Calculated properties

- La2SbBr2 [P-3m1]: rev-vdW-DF2 cell volume V 172.9 Å³, number of formula units Z 1
- CoPt2Ni [P3m1]: LDA unit cell volume 51.16 Å³, number of formula units Z 1